First-principles data

DFT (r2SCAN) predicts that the (001) surface of tetragonal Fe2Ba3O5Te (P4/mmm, no. 123) (top layer a half-occupied layer of Te, then Ba) has an on-site magnetic moment μ of the outermost Fe atoms of 3.59 μB.

r2SCAN+U gives the (100) surface of perovskite NiNaF3 (top layer 2 F, then Na) an on-site magnetic moment μ of the outermost Ni atoms of 1.69 μB.

DFT (r2SCAN) gives the (110) surface of L12 Fe3Ga (Pm-3m) (ending in half a plane of Fe over FeGa) an on-site magnetic moment μ of the outermost Fe atoms of 2.92 μB.